First-principles data

r²SCAN+rVV10 gives Tl₃CmBr₆ (P2₁/c) a hull distance of 43 meV per atom, a cohesive energy per atom of 3.39 eV/atom, a mass density of 6.34 g/cc, a total magnetization of 7 μB per formula unit and a heat of formation with spin-orbit effects included of -1.323 eV/atom.
r²SCAN+rVV10 gives PbGe₂Br₆ (C2/m) a hull distance of 34 meV per atom, a cohesive energy per atom of 2.93 eV/atom, a mass density of 4.90 g/cc and a heat of formation with spin-orbit effects included of -0.660 eV/atom.
r²SCAN predicts that cubic perovskite AgMgF3 (Pm-3m) has a hull distance of 15 meV per atom, a cohesive energy per atom of 4.20 eV/atom and a mass density of 5.25 g/cc.
r²SCAN+U predicts that Zn₉Mn₃(PO₄)₈ (P1̄) has a hull distance of 1 meV per atom and a mass density of 3.85 g/cc.
r²SCAN gives MnV2Se4 (C2/m) a hull distance of 1 meV per atom, a cohesive energy per atom of 4.23 eV/atom and a mass density of 5.57 g/cc.
Experimentally, BeCr2O4 (Pnma) has a density of 4420 kg/m³, or 4.42 g/cm³. r²SCAN+U gives chrysoberyl-type beryllium chromite a hull distance of 0.0 meV per atom and a mass density of 4.63 g/cc.
r²SCAN predicts that GdAuO3 (Pbcm) has a hull distance of 0.0 meV per atom, a cohesive energy per atom of 5.23 eV/atom, a mass density of 9.70 g/cc and a heat of formation with spin-orbit effects included of -2.054 eV/atom.
r²SCAN predicts that K₃VO₃S (P2₁/m) has a hull distance of 0.0 meV per atom, a cohesive energy per atom of 4.51 eV/atom and a mass density of 2.49 g/cc.
r²SCAN gives KLaZnS3 (Pnma) a hull distance of 16 meV per atom, a cohesive energy per atom of 4.30 eV/atom and a mass density of 3.86 g/cc.
r²SCAN gives Ba2Ga(OH)7 (C2/c) a hull distance of 0.0 meV per atom, a cohesive energy per atom of 4.28 eV/atom and a mass density of 4.15 g/cc.
r²SCAN+rVV10 gives RbK₂YI₆ (R3) a hull distance of 40 meV per atom, a cohesive energy per atom of 3.22 eV/atom, a mass density of 3.55 g/cc and a heat of formation with spin-orbit effects included of -1.628 eV/atom.
r²SCAN+rVV10 gives LiAlPo2 (I-42d) a hull distance of 0.0 meV per atom, a cohesive energy per atom of 3.12 eV/atom, a mass density of 5.76 g/cc and a heat of formation with spin-orbit effects included of -0.452 eV/atom.
r²SCAN gives RbTlZnF₆ (P312) a hull distance of 28 meV per atom, a cohesive energy per atom of 3.50 eV/atom, a mass density of 4.71 g/cc and a heat of formation with spin-orbit effects included of -2.427 eV/atom.
r²SCAN+rVV10 gives Pb₂AcAgS₄ (Cmcm) a hull distance of 55 meV per atom, a cohesive energy per atom of 4.31 eV/atom, a mass density of 7.12 g/cc and a heat of formation with spin-orbit effects included of -1.059 eV/atom.
r²SCAN gives PrPmO₂S (P3m1) (remark: 4f levels left out) a hull distance of 3 meV per atom and a mass density of 6.21 g/cc.
r²SCAN+U+rVV10 gives CrF₃·9H₂O (R3) a hull distance of 5 meV per atom and a mass density of 1.69 g/cc.
r²SCAN predicts that Hf3GeO8 (P-43m) has a hull distance of 13 meV per atom, a cohesive energy per atom of 7.11 eV/atom, a mass density of 9.57 g/cc and a heat of formation with spin-orbit effects included of -3.297 eV/atom.
r²SCAN+rVV10 predicts that K₂AgPbCl₅ (Cmc2₁) has a hull distance of 20 meV per atom, a cohesive energy per atom of 3.28 eV/atom, a mass density of 3.84 g/cc and a heat of formation with spin-orbit effects included of -1.611 eV/atom.
r²SCAN+rVV10 gives C₉H₅Cl₂NO (P2/c) a hull distance of 282 meV per atom, a cohesive energy per atom of 5.21 eV/atom and a mass density of 1.75 g/cc.
r²SCAN+U predicts that CoMnGaO₄ (P4₁22) has a hull distance of 19 meV per atom and a mass density of 5.53 g/cc.
r²SCAN+rVV10 gives Tl₂Mg(CO₃)₂ (R3̄) a hull distance of 4 meV per atom, a cohesive energy per atom of 5.25 eV/atom, a mass density of 5.85 g/cc and a heat of formation with spin-orbit effects included of -1.673 eV/atom.
r²SCAN gives CuZnW₂O₈ (P1) a hull distance of 8 meV per atom, a cohesive energy per atom of 5.63 eV/atom, a mass density of 7.83 g/cc and a heat of formation with spin-orbit effects included of -1.953 eV/atom.
As measured, YS2 (phase not stated) has a density of 4.35 g/cm³ (x-ray). r²SCAN gives yttrium disulfide (P2₁/c) a hull distance of 17 meV per atom, a cohesive energy per atom of 5.33 eV/atom and a mass density of 4.19 g/cc.
r²SCAN+rVV10 predicts that C₁₅HF₁₁N₂O₂ (Cmc2₁) has a hull distance of 305 meV per atom, a cohesive energy per atom of 5.38 eV/atom and a mass density of 2.08 g/cc.